Simulation summary

Mn1 Ni6 Pt5 (#65) by r²SCAN + SOC -> magnetic anisotropy constant 0.93 MJ/m³, magnetic anisotropy energy 0.13 meV per magnetic atom, magnetic anisotropy field 2.9 T, magnetic hardness parameter 1.36, bound on the energy product 125 kJ/m³, spin magnetisation 0.79 T